Computed values

r²SCAN+rVV10 run on K6MnTe4 (P63mc) finished: conventional cell volume = 852.9 Å³, number of atoms in the cell = 22
HSE06 run on PbBiO2Cl (Cmcm) finished: conventional cell volume = 397.4 Å³, number of atoms in the cell = 20
PET-OMat-S (machine-learned potential) run on HfPdGe (P-6m2) finished: conventional cell volume (Z = 1) = 51.37 Å³, volume per atom = 17.12 Å³
SevenNet-l3i5 (machine-learned potential) run on cubic CsO4Cl finished: conventional cell volume = 526.9 Å³, number of atoms in the cell = 24
LDA run on MgYPt2 (Fm-3m) finished: conventional cell volume = 285.8 Å³, number of formula units Z = 4, volume per atom = 17.86 Å³
PBE run on Mg2AgAlGe2 (P-4m2) finished: conventional cell volume = 116.4 Å³, number of formula units Z = 1, volume per atom = 19.40 Å³
r²SCAN+rVV10 run on AuTcBr6 (C2/m) finished: conventional cell volume = 454.1 Å³, number of formula units Z = 2
r²SCAN run on Hg2VO3(AsO4) (Cm) finished: conventional cell volume = 319.2 Å³, number of atoms in the cell = 22
HSE06 run on LaAg6Si2 (P4/mmm) finished: conventional cell volume = 170.5 Å³, number of formula units Z = 1
r²SCAN+rVV10 run on Rb3LuF6 (Ia-3) finished: conventional cell volume (Z = 8) = 1728 Å³
HSE06 run on NbRh2Al3 (P4/mmm) finished: conventional cell volume (Z = 1) = 85.29 Å³
SevenNet-0 (machine-learned potential) run on Cs2K2ZnAs2 (R-3m) finished: conventional cell volume (hexagonal axes, 21 atoms) = 913.0 Å³
PET-OMat-S (machine-learned potential) run on BaSrPt2Zn3 (Cm) finished: conventional cell volume = 325.3 Å³, number of formula units Z = 2, volume per atom = 23.24 Å³
rev-vdW-DF2 run on InHBrI (R3m) finished: conventional cell volume (hexagonal axes, Z = 3) = 281.9 Å³, volume per atom = 23.49 Å³
r²SCAN run on LiMgRhF6 (P42nm) finished: conventional cell volume = 196.6 Å³, number of atoms in the cell = 18
r²SCAN+rVV10 run on AgPbBr3 (Cmcm) finished: conventional cell volume (20 atoms) = 554.8 Å³
PET-MAD-S 1.6 (machine-learned potential) run on Hf6PtSe2 (P-62m) finished: conventional cell volume = 175.3 Å³, number of atoms in the cell = 9, volume per atom = 19.48 Å³
PBEsol run on Y5Zn (P4/mmm) finished: conventional cell volume = 167.0 Å³, number of formula units Z = 1
r²SCAN+rVV10 run on KTaF6 (Fm-3m) finished: conventional cell volume (32 atoms) = 738.8 Å³
rigid-ion Morse (force field) run on GeZr2O6 (Immm) finished: conventional cell volume = 187.1 Å³, number of formula units Z = 2, volume per atom = 10.40 Å³
TM run on Cs2AgBiBr6 (Fm-3m) finished: conventional cell volume (40 atoms) = 1415 Å³
WC run on La2P (Pnnm) finished: conventional cell volume (6 atoms) = 190.3 Å³
rev-vdW-DF2 run on Ga2YB3As6 (P3m1) finished: conventional cell volume = 212.0 Å³, number of atoms in the cell = 12
r²SCAN+rVV10 run on Bi2SeS2 (Pnma) finished: conventional cell volume (Z = 4) = 522.0 Å³